r2SCAN+U run on BaNi2(AsO4)2 (#148) finished: rms displacement along one axis at 0 K (Ba) = 0.042 Å, rms displacement along one axis at 0 K (Ni) = 0.039 Å, rms displacement along one axis at 0 K (As) = 0.034 Å, rms displacement along one axis at 0 K (O) = 0.057 Å
r²SCAN run on CsInP2O7 (cesium indium diphosphate) (#14) finished: rms displacement along one axis at 0 K (Cs) = 0.047 Å, rms displacement along one axis at 0 K (In) = 0.034 Å, rms displacement along one axis at 0 K (P) = 0.041 Å, rms displacement along one axis at 0 K (O) = 0.063 Å
r²SCAN run on Sr2PtN2 (#139) finished: rms displacement along one axis at 0 K (Sr) = 0.040 Å, rms displacement along one axis at 0 K (Pt) = 0.032 Å, rms displacement along one axis at 0 K (N) = 0.062 Å
r²SCAN run on Sr3Si2B6O16 (#2) finished: rms displacement along one axis at 0 K (Sr) = 0.041 Å, rms displacement along one axis at 0 K (Si) = 0.040 Å, rms displacement along one axis at 0 K (B) = 0.051 Å, rms displacement along one axis at 0 K (O) = 0.054 Å
r²SCAN run on NaPr2(SO4)2F3 (C2/c) finished: rms displacement along one axis at 0 K (Na) = 0.072 Å, rms displacement along one axis at 0 K (Pr) = 0.032 Å, rms displacement along one axis at 0 K (S) = 0.040 Å, rms displacement along one axis at 0 K (O) = 0.062 Å, rms displacement along one axis at 0 K (F) = 0.062 Å
r²SCAN run on Ba3Te4O11 (#2) finished: rms displacement along one axis at 0 K (Ba) = 0.040 Å, rms displacement along one axis at 0 K (Te) = 0.038 Å, rms displacement along one axis at 0 K (O) = 0.069 Å
r²SCAN run on defect chalcopyrite zinc selenogallate finished: rms displacement along one axis at 0 K (Zn) = 0.048 Å, rms displacement along one axis at 0 K (Ga) = 0.044 Å, rms displacement along one axis at 0 K (Se) = 0.043 Å
r²SCAN run on beta-aluminium hydride finished: rms displacement along one axis at 0 K (Al) = 0.054 Å, rms displacement along one axis at 0 K (H) = 0.137 Å
r2SCAN+U run on Sr2Ni(SeO3)3 (#2) finished: rms displacement along one axis at 0 K (Sr) = 0.043 Å, rms displacement along one axis at 0 K (Ni) = 0.043 Å, rms displacement along one axis at 0 K (Se) = 0.040 Å, rms displacement along one axis at 0 K (O) = 0.065 Å
r2SCAN+U run on Ti2VO4 (#43) finished: rms displacement along one axis at 0 K (Ti) = 0.040 Å, rms displacement along one axis at 0 K (V) = 0.038 Å, rms displacement along one axis at 0 K (O) = 0.053 Å
r²SCAN run on PdSe2 (C2/c) finished: rms displacement along one axis at 0 K (Pd) = 0.038 Å, rms displacement along one axis at 0 K (Se) = 0.041 Å